First-principles data

Crystal  Space group  System  Theory  Remark  Result
Pt(111) coating on Ga₂O₃(010) (β-gallia type)  -  -  r2SCAN+rVV10  -  equilibrium interface separation deq 2.06 angstrom
Ca2SiO4  C2  -  r2SCAN  -  electron density-of-states effective mass 0.49 m0; effective density of states in the conduction band at 300 K 8.7e+18 cm^-3; splitting between the lowest and second-lowest conduction bands 0.87 eV; mh* 8.1 m0; valence-band density-of-states effective mass 14 m0; Nv at 300 K 1.3e+21 cm^-3
Y₆C₂Se₂S  C2/m  -  r2SCAN  -  CIELAB lightness L* 63; a* value -5; b* (CIELAB color) 0.00; C* value in CIELAB color space 5
BaBi₂O₄ (barium bismuth oxide)  C2/m  nitrogen substituting for oxygen, 4i Wyckoff site with reduced coordinates (0.08, 0, 0.17)  r2SCAN+rVV10 with HSE06 band edges  -  300 K emission peak width (FWHM) for capture of a CBM electron by the 0 charge state 0.49 eV
NaO₂F₂  C2/m  -  HSE06  -  heat of formation -0.8 eV atom⁻¹
LiB₆C  Amm2  (011) facet, terminated by 2 C over Li, from the bulk band edges  r2SCAN  -  valence band maximum below the vacuum level 5.4 eV
La₂CoSnO₆ (lanthanum cobalt tin oxide)  C2/m  -  r2SCAN+U  -  mean Co spin magnetic moment including the spin polarization it induces 3 μ_B
theta-Al₂O₃  -  carbon substituting for oxygen, 4i Wyckoff site with reduced coordinates (0.5, 0, 0.76)  r2SCAN with HSE06 band edges  further charges may be stable  (3+/4+) CTL above the VBM 0.94 eV; (3+/4+) CTL below the CBM 5.62 eV; (+/3+) CTL above the VBM 1.63 eV; (+/3+) CTL below the CBM 4.93 eV; (0/+) CTL above the VBM 2.26 eV; donor ionization energy (0/+) 4.30 eV
FrTiBr₃ (francium titanium bromide)  C2/m  -  r2SCAN+U+rVV10  -  single-crystal elastic constant C11 33.8 GPa; single-crystal elastic constant C12 11.1 GPa; single-crystal elastic constant C13 7.5 GPa; single-crystal elastic constant C22 34.3 GPa; single-crystal elastic constant C23 7.5 GPa; single-crystal elastic constant C33 43.8 GPa
Cu₂HgSiSe₂S₂  C2  holes  HSE06 with spin–orbit coupling  -  Seebeck coefficient at 600 K and a carrier concentration of 1e+18 cm⁻³ 616 μV/K; Seebeck coefficient at 600 K and a carrier concentration of 1e+19 cm⁻³ 421 μV/K; Seebeck coefficient at 600 K and a carrier concentration of 1e+20 cm⁻³ 245 μV/K; Seebeck coefficient at 600 K and a carrier concentration of 1e+21 cm⁻³ 129 μV/K
intermetallic FeRu₆Ga₅  Cmmm  -  r2SCAN  -  shear modulus G 109 GPa; elastic modulus (E) 281 GPa; transverse contraction ratio 0.29; D_calc 10.5 g/cm^3; bulk modulus under hydrostatic loading 228 GPa; universal elastic anisotropy (AU) 0.28
intermetallic Ni₈AgAu₃  P-6m2  -  PBEsol  -  mean atomic volume 13 Å3/atom
Tl24Hg7SnBr40  I-4m2  (101) surface  r2SCAN  -  surface energy σ 0.1 J/m²
intermetallic Y₂PtIn  P4/mmm  -  PBEsol  -  resistivity–mean free path product in the basal plane 13.36 10⁻¹⁶ Ω m²; ρλ figure of merit for c-axis transport 18.05 10⁻¹⁶ Ω m²; polycrystalline Poisson's ratio ν (Hill average) 0.337; longitudinal sound velocity vl (polycrystalline) 3.759 km s⁻¹; aggregate shear-wave velocity VS 1.863 km s⁻¹; Debye temperature ΘD from the average sound velocity 218.7 K
intermetallic Ba₅Pd₂Sn  I4/mcm  -  r2SCAN  -  Fermi-level density of states g(EF) in the presence of SOC 0.79 per eV per atom
C8H6BrNO3  P-1  -  r2SCAN+rVV10  -  average partial charge on carbon by Bader partitioning 0.14 e; average partial charge on hydrogen by Bader partitioning 0.12 e; average partial charge on oxygen by Bader partitioning -0.73 e; average partial charge on nitrogen by Bader partitioning 0.37 e; average partial charge on bromine by Bader partitioning -0.08 e
ZrSe₃ (zirconium selenide)  P2₁/m  under uniaxial strain of -1% in the [010] direction  r2SCAN+D3(BJ)  -  lowest Γ-point phonon frequency excluding acoustic modes (imaginary reported as negative) 49.18 1/cm
a-Ge₂₈Sb₁₉Te₂₈Se₂₅  -  -  r2SCAN+rVV10  a learned potential made the glass  material density 5.38 g/cm^3
Ag₂CdGeS₂TeSe  P1  -  PET-MAD-S 1.6 (machine-learned potential)  -  Voigt–Reuss–Hill shear modulus 14.28 GPa; Young's modulus (Voigt–Reuss–Hill average) 38.76 GPa; maximum zone-centre vibrational frequency of the computational cell 344.5 1/cm; energy of mixing ΔE_mix (reference states: Ag₂CdGeS₂Te₂ and Ag₂CdGeS₂Se₂, both in space group C2) 2.182 meV atom⁻¹; polycrystalline Poisson's ratio ν (Hill average) 0.357; longitudinal sound velocity vl (polycrystalline) 3.442 km s⁻¹
half-Heusler MnCoSb  F-43m  -  r2SCAN  -  heat of formation -0.1 eV atom⁻¹
intermetallic CaAuZn₂Ga  I4mm  using the SrAuZn₂Ga cell parameters  PBEsol  -  N(E) within ~0.2 eV of EF 0.476 states/eV per atom
MnNiGe (manganese nickel germanide)  P6₃/mmc  -  PBEsol+SOC  -  magnetic moment 0.9 μ_B/atom
intermetallic ScRh₂Zn  P4/mmm  -  r2SCAN  -  σ_abs/V for a small spherical nanoparticle in water at λ = 400–700 nm 13 μm²/μm³; σ_abs/V for a small spherical nanoparticle in water at λ = 700–1350 nm 6.8 μm²/μm³
Rb₂LaHgF₈ (rubidium lanthanum mercury fluoride)  P-1  -  r2SCAN  -  number of electrons in occupied 5d states per Hg atom 9.5; occupied Hg 5d band center relative to the valence band maximum -4.83 eV; number of electrons in occupied 2p states per F atom 5.6; occupied F 2p band center relative to the valence band maximum -1.55 eV